Simulation summary

* GdAG (Al5Gd3O12): BEEF-vdW net moment m per formula unit 0.00 μ_B
* MgCoC (space group P63/mmc): r²SCAN magnetic moment per formula unit 0.00 μB
* MnCr2O8 (space group P-3): r²SCAN+U (remark: the magnetic order is undecided) net moment per formula unit 3.00 μB
* Lu3Ru2Ge3 (space group Cmcm): r²SCAN magnetic moment per formula unit 0.00 μB
* OsCs6P4 (space group P63mc, no. 186): r²SCAN+rVV10 total magnetic moment 0.00 μB per formula unit
* Ga2GeSe (space group I-42d, no. 122): r²SCAN total magnetic moment per formula unit 0.00 μB
* RbHo3Al10C10 (space group P21/m): r²SCAN (remark: 4f moments left out) magnetic moment 0.00 μB per formula unit
* Sc5SiTe5 (space group C2/m, no. 12): r²SCAN+rVV10 magnetic moment 0.00 μB per formula unit